With r2SCAN+rVV10, we obtain for TaN(100) [Fm-3m]/Lu2O3(100) [Ia-3] a shortest film–substrate distance of 1.88 Å and an interface dipole Δ of 1.11 eV.
With r2SCAN+rVV10, we obtain for YB12(110) [Fm-3m]/Ca2Nb2O7(110) [Fd-3m] a shortest film–substrate distance of 1.45 Å and an interface dipole Δ of -0.31 eV.